Crystal  Symmetry  Case  Functional  Remark  Result
(001)-oriented Ruddlesden-Popper Ba3S7Zr2 surface  I4/mmm  top layer S, then Ba  r²SCAN+rVV10  -  calculated E_g(surface) 0.63 eV
(10-17)-oriented rhombohedral Ge4SeSnTe4 surface  R3m  -  r²SCAN+rVV10  -  surface energy γ 0.4 J/m^2
glassy germanium-arsenic-selenium (37 at.% Ge, 23 at.% As and 40 at.% Se)  -  -  r²SCAN+rVV10  a learned potential made the glass; this method failed its lab check; its conductivities tend to be low  AF thermal conductivity at 100 K 0.168 W/m·K; AF thermal conductivity at 150 K 0.180 W/m·K; AF thermal conductivity at 200 K 0.186 W/m·K; AF thermal conductivity at 250 K 0.189 W/m·K; AF thermal conductivity at 400 K 0.192 W/m·K; AF thermal conductivity at 500 K 0.193 W/m·K
TiTaB3  Cmcm  -  r2SCAN meta-GGA  -  mean atomic volume 10 Å³ per atom
orthorhombic Cl3NaPb  Cmcm  -  r²SCAN+rVV10  -  energy above the ground-state hull 70 meV per atom; atomisation energy per atom 3.30 eV per atom; crystal density 4.20 g/cm^3; spin-orbit-corrected formation energy per atom -1.605 eV per atom
tetragonal As2Be3  I-42d  -  HSE06 hybrid DFT  -  mean atomic volume 15 Å³ per atom
rhombohedral C3Ga4  R-3m  under biaxial strain of +0.8% in the (0001) plane  DFT (PBEsol)  -  mean atomic volume 12 Å³ per atom
tetragonal Fe4HfSi3  P4/mmm  -  HISS  -  isotropic shear modulus μ (Hill approximation) 175.4 GPa; Young's modulus E in the Hill approximation 435.2 GPa; elastic stiffness constant C11 510.3 GPa; elastic stiffness constant C12 173.9 GPa; elastic stiffness constant C13 150.2 GPa; elastic stiffness constant C33 545.0 GPa